{"compound": "SrNi2Pt3 intermetallic", "space_group": "P6/mmm", "method": "r²SCAN", "states at the Fermi level per eV per atom of its element (Sr 4d)": 0.10, "states at the Fermi level per eV per atom of its element (Ni 3d)": 0.79, "states at the Fermi level per eV per atom of its element (Pt 5d)": 0.46}
{"compound": "NiPS", "space_group": "P2_1/c", "method": "r²SCAN", "states at the Fermi level per eV per atom of its element (Ni 3d)": 0.62, "states at the Fermi level per eV per atom of its element (P 3p)": 0.31, "states at the Fermi level per eV per atom of its element (S 3p)": 0.18}
{"compound": "Pd2Zn5 intermetallic", "space_group": "C2/c", "method": "r²SCAN", "states at the Fermi level per eV per atom of its element (Pd 4d)": 0.17, "states at the Fermi level per eV per atom of its element (Zn 3d)": 0.007}
{"compound": "SrPd2SbAs", "space_group": "P4/nmm", "method": "r²SCAN", "states at the Fermi level per eV per atom of its element (Sr 4d)": 0.33, "states at the Fermi level per eV per atom of its element (Pd 4d)": 0.32, "states at the Fermi level per eV per atom of its element (Sb 5s)": 0.026, "states at the Fermi level per eV per atom of its element (Sb 5p)": 0.57, "states at the Fermi level per eV per atom of its element (As 4s)": 0.061, "states at the Fermi level per eV per atom of its element (As 4p)": 0.45}
{"compound": "NdRh2Si2", "space_group": "I4/mmm", "method": "r²SCAN", "states at the Fermi level per eV per atom of its element (Nd 5d)": 0.79, "states at the Fermi level per eV per atom of its element (Rh 4d)": 0.45, "states at the Fermi level per eV per atom of its element (Si 3p)": 0.28}
{"compound": "Ce2CoNi2 intermetallic", "space_group": "C2/m", "method": "r²SCAN", "states at the Fermi level per eV per atom of its element (Ce 5d)": 0.39, "states at the Fermi level per eV per atom of its element (Ce 4f)": 0.89, "states at the Fermi level per eV per atom of its element (Co 3d)": 0.35, "states at the Fermi level per eV per atom of its element (Ni 3d)": 0.38}
{"compound": "YMgPt2Zn2 intermetallic", "space_group": "P-3m1", "method": "r²SCAN", "states at the Fermi level per eV per atom of its element (Y 4d)": 0.54, "states at the Fermi level per eV per atom of its element (Pt 5d)": 0.15, "states at the Fermi level per eV per atom of its element (Zn 3d)": 0.007}
{"compound": "Re2SbO6", "space_group": "C2/c", "method": "r²SCAN", "states at the Fermi level per eV per atom of its element (Re 5d)": 0.78, "states at the Fermi level per eV per atom of its element (Sb 5s)": 0.004, "states at the Fermi level per eV per atom of its element (Sb 5p)": 0.051, "states at the Fermi level per eV per atom of its element (O 2p)": 0.089}